DFT results

| formula | space group | theory | result |
|---|---|---|---|
| Co2CdGe2 | C2/m, #12 | PET-OMat-S (machine-learned potential) | volume of the conventional unit cell (Z = 2) 153.6 Å³ |
| HfNiSi2 | P4/nmm, #129 | DFT-PBEsol | volume of the conventional unit cell 116.0 Å³; number of atoms in the cell 8; volume per atom 14.50 Å³ |
| Ag2CuAl | I-4m2 | DFT (r2SCAN) | volume of the conventional unit cell (8 atoms) 120.9 Å³ |
| BaZnBr4 | I41/a | r2SCAN+rVV10 | volume of the conventional unit cell 770.4 Å³; number of formula units Z 4; volume per atom 32.10 Å³ |